Simulation summary

ordered CsBr2.5Cl0.5 [P21/m]
functional: r2SCAN+rVV10
cell volume V: 585.9 Å³
number of atoms in the cell: 16

cubic perovskite SrMnO3
functional: DFT (PBEsol)
unit cell volume: 53.73 Å³
number of formula units Z: 1

Ga5InP4Sb2 [P3m1]
functional: DFT (PBEsol)
volume of the conventional unit cell (12 atoms): 283.9 Å³

Zr4AuIn3 [P4/mmm]
functional: DFT (r2SCAN)
conventional cell volume (Z = 1): 170.4 Å³

Zr3Pd4Sb2As2 [I-42m]
functional: DFT (PBEsol)
unit cell volume: 464.7 Å³
number of formula units Z: 2
volume per atom: 21.12 Å³

WMoIr2Ru4 [Amm2]
functional: PET-OMat-S (machine-learned potential)
volume of the unit cell: 230.2 Å³
number of atoms in the cell: 16

GdCo2Ni2B [Cmm2]
functional: DFT (r2SCAN)
unit cell volume (24 atoms): 295.2 Å³

Ga6P2AsSb3 [P3m1]
functional: r2SCAN+SOC
volume of the conventional unit cell: 298.3 Å³
number of atoms in the cell: 12

MnFe3Pt4 [I4/mmm]
functional: DFT (PBE)
remark: not the ground state
unit-cell volume (Z = 2): 226.7 Å³

CsAu3O2 [P-3m1]
functional: r2SCAN+rVV10
cell volume (6 atoms): 142.2 Å³

CaYCuSi3 [Fmmm]
functional: DFT (r2SCAN)
unit cell volume (Z = 8): 925.9 Å³

Hf2TiN2 [C2/m]
functional: DFT (r2SCAN)
conventional cell volume: 129.8 Å³
number of atoms in the cell: 10
volume per atom: 12.98 Å³

Sr3BeN2O [P4/mmm]
functional: DFT (r2SCAN)
cell volume V (Z = 1): 120.8 Å³

MgHfPt2Bi2 [I-42d]
functional: DFT (r2SCAN)
volume of the unit cell: 544.8 Å³
number of atoms in the cell: 24
volume per atom: 22.70 Å³

Na2PbPa2O7 [Imm2]
functional: DFT (r2SCAN)
unit-cell volume: 392.2 Å³
number of formula units Z: 2

Ca3PdIn3Ge2 [P-62m]
functional: PET-OMat-S (machine-learned potential)
cell volume V (Z = 1): 214.6 Å³
volume per atom: 23.85 Å³

Ba2HfZrO6 [P4/mmm]
functional: DFT (r2SCAN)
unit cell volume: 147.2 Å³
number of formula units Z: 1

Pb2NBr [R-3m]
functional: DFT (PBE)
conventional cell volume (hexagonal axes): 291.6 Å³
number of atoms in the cell: 12
volume per atom: 24.30 Å³

Ta3VO10 [Pm]
functional: DFT (PBEsol)
volume of the unit cell (Z = 1): 186.5 Å³

Ce4NpS10 [I4/m]
functional: DFT (r2SCAN)
unit cell volume (30 atoms): 701.1 Å³

Zr2PtNi3In2 [P-4m2]
functional: DFT (r2SCAN)
cell volume: 129.2 Å³
number of formula units Z: 1

Ti2NiPd [P4mm]
functional: DFT (r2SCAN)
volume of the conventional unit cell (4 atoms): 58.20 Å³

Cs2NaLiSe2 [P-4m2]
functional: TM
unit cell volume: 183.3 Å³
number of atoms in the cell: 6
volume per atom: 30.55 Å³

BeMgSi2As4 [I-42m]
functional: BEEF-vdW
cell volume: 347.6 Å³
number of formula units Z: 2

VZr2CN2 [P3m1]
functional: DFT (PBE)
unit-cell volume (6 atoms): 67.44 Å³
volume per atom: 11.24 Å³

CsMnFeCl6 [P-31m]
functional: DFT (PBEsol)
conventional cell volume (18 atoms): 530.0 Å³

NaC [I41/acd]
functional: DFT (PBEsol)
unit cell volume (32 atoms): 560.1 Å³
volume per atom: 17.50 Å³

TiNiZn2 [F-43m]
functional: DFT (r2SCAN)
unit cell volume: 210.1 Å³
number of formula units Z: 4

Rh2Si [Pnma]
functional: PET-OMat (a learned potential that was trained on PBE), at its own relaxed structure and not DFT's
cell volume V (12 atoms): 160.9 Å³
volume per atom: 13.41 Å³

Pt5O8 [F-43m]
functional: DFT (r2SCAN)
volume of the unit cell (Z = 4): 698.4 Å³

GaAlTe2 [P-6m2]
functional: vdW-DF2
volume of the conventional unit cell: 279.1 Å³
number of formula units Z: 2

GaAlBi2 [P3m1]
functional: DFT (r2SCAN)
volume of the unit cell: 129.7 Å³
number of formula units Z: 1
volume per atom: 32.41 Å³